First-principles data

Task: estimate the r2SCAN result for Hf4C3S (Cmmm).
Answer: unit cell volume (16 atoms) 217.4 Å³

Task: estimate the Stillinger-Weber (force field) result for Cd2ZnSe2Te (P3m1).
Answer: unit-cell volume (Z = 1) 167.7 Å³

Q: What does PET-OMat-S (machine-learned potential) give for La2MnAlO6 (R-3)?
A: The conventional cell volume (hexagonal axes, 30 atoms) is 353.0 Å³ and the volume per atom is 11.77 Å³.

Q: What does PBE give for Ge2ZrTiO6 (P4mm)?
A: The cell volume V is 139.0 Å³ and the number of atoms in the cell is 10.

Q: What does SevenNet-0 (machine-learned potential) give for fergusonite LaNbO4 (C2/c) (remark: doubtful)?
A: The unit cell volume (Z = 4) is 348.6 Å³.

Task: estimate the HSE06 result for antiperovskite Co3ZnC (remark: doubtful).
Answer: unit cell volume 55.72 Å³, number of formula units Z 1 and volume per atom 11.14 Å³

Task: estimate the PBE result for Zr4Cr4Si5P2 (I4/mmm).
Answer: unit cell volume (Z = 4) 889.2 Å³

Task: estimate the r2SCAN result for Hf2ZrC2N (Cm).
Answer: cell volume V (Z = 4) 296.6 Å³

Task: estimate the r2SCAN result for CaAcAl (P63/mmc).
Answer: unit cell volume 197.9 Å³, number of atoms in the cell 6 and volume per atom 32.98 Å³

Q: What does PET-OMAD-S (machine-learned potential) give for KCu3SSe (P3m1)?
A: The unit cell volume is 142.5 Å³ and the number of atoms in the cell is 6.

Task: estimate the HSE06 result for Ca5(PO4)3F (P63/m).
Answer: volume of the unit cell (42 atoms) 527.5 Å³

Task: estimate the r2SCAN result for AgReO4 (P3121).
Answer: conventional cell volume (18 atoms) 303.3 Å³ and volume per atom 16.85 Å³

Task: estimate the MACE-MPA-0+D3(BJ) (machine-learned potential) result for MgSO4 (I-4).
Answer: unit cell volume (Z = 2) 195.9 Å³

Q: What does r2SCAN give for BaHBr (P4/nmm)?
A: The conventional cell volume is 153.1 Å³ and the number of atoms in the cell is 6.

Q: What does HSE06 give for CaCuBi (P63mc)?
A: The cell volume V (Z = 2) is 150.4 Å³.

Q: What does MACE-MPA-0 (machine-learned potential) give for Fe6Zn2BN (P4/mmm)?
A: The unit cell volume (Z = 1) is 110.6 Å³.